Calculated properties

Crystal, Space group, Case, Functional, Remark, Result
FeB-type LaSi, Pnma, -, r²SCAN, -, one-dimensional rms displacement of La atoms at 0 K 0.036 Å; one-dimensional rms displacement of Si atoms at 0 K 0.053 Å
zinc-blende GaP, F-43m, Si on Ga's site next to a vacancy of Ga, HSE, Si_Ga–v_Ga can rearrange into a lower defect; shallow levels aren't counted, maximum stable charge 1 e; lowest charge at which the defect is stable -2 e